Calculations on the Pd (111)–monolayer SnO interface with r2SCAN+rVV10 with HSE06 band edges (remark: this method failed a lab check: a barrier's change between two contacts, against spectra) yield an electron barrier of 1.86 eV and a hole barrier of 2.128 eV.

Calculations on Sn₂AgLa (space group Cmcm, no. 63) with r2SCAN yield a states at the Fermi level per eV per atom of its element (La 5d) of 0.56, a states at the Fermi level per eV per atom of its element (La 4f) of 0.098, a states at the Fermi level per eV per atom of its element (Ag 4d) of 0.045, a states at the Fermi level per eV per atom of its element (Sn 5s) of 0.056 and a states at the Fermi level per eV per atom of its element (Sn 5p) of 0.22.

With r2SCAN, we obtain for a (1 3 0)-oriented In₆Ba₄O₁₃ surface (space group Iba2, no. 45) (outermost layer O, subsurface InO, O and Ba) a filled surface states above valence top of 0.26 eV and a tensile surface stress averaged over directions of -0.4 N/m.

Calculations on C₁₆H₁₄N₂OS (space group P2₁, no. 4) with r2SCAN+SOC yield a r2SCAN gap with the coupling of 1.97 eV.

With r2SCAN, we obtain for SnInRh (space group F-43m, no. 216) a bulk modulus of 113 GPa.

Calculations on SnTiS₄ (space group I-4, no. 82) (1 + 1 superlattice) with PBEsol yield a formation energy of -0.67 eV per atom.

Calculations on GdK₃I₆ (space group P2₁/c, no. 14) with an estimate of Ce³⁺'s light (r2SCAN+U ΔSCF and a learned potential's force constants) yield an estimated Stokes shift of Ce³⁺ of 0.09 eV and an estimated width of each of Ce³⁺'s two emission bands at 300 K of 116 meV.

Calculations on Np₃ScK₂O₁₂ (space group R-3m, no. 166) with r2SCAN yield a computed band gap of 0.00 eV.